Computed values

With r2SCAN, we obtain for orthorhombic La2SeS2 (#62) a D_calc of 5.33 g/cm3, an E_hull (compound itself excluded from the hull) of -9 meV atom⁻¹ and an E_coh of 5.73 eV/atom.
Calculations on Sm2MgCu2 (P4/mbm) with the free ion's multiplets yield a theoretical free-ion effective moment per f ion at 300 K of 1.6 μB.